First-principles data

At the PET-OMat-S (machine-learned potential) level, ordered ZrAs1.25P0.75 [Pm] shows a unit cell volume (12 atoms) of 220.5 Å³. At the r2SCAN level, In2Ga3P4As [R3m] shows a unit cell volume (hexagonal axes, 30 atoms) of 686.7 Å³.